Computed values

Crystal, Space group, Functional, Remark, Formation energy [eV/atom]
trigonal Se3TeTiZr, P3m1, r2SCAN+rVV10, -, -1.27
monoclinic BaHf2O6Pb, Cm, GGA-PBEsol, -, -2.91
BiAl2Se4, P4/nnc, r2SCANh, -, -0.90
Sr3As, R-3m, r2SCAN+rVV10, -, -0.75
cubic Pd3Sn, Fm-3m, OFR2, -, -0.44
triclinic B2CuO6Sn, P-1, r²SCAN, -, -1.98
triclinic As3Cl7, P-1, rev-vdW-DF2, -, -0.71
hexagonal AgAuSr, P-6m2, r²SCAN, -, -0.56
orthorhombic Ba2In4IrPd, Amm2, N12, doubtful: it includes the strain energy of another functional's geometry, -0.42
hexagonal B4YZr, P6/mmm, RPA@r2SCAN, -, -0.86
tetragonal Bi3InTl2, P4/mmm, r²SCAN, -, 0.07
trigonal I7Nb3Te, P3m1, r2SCAN+rVV10, -, -0.68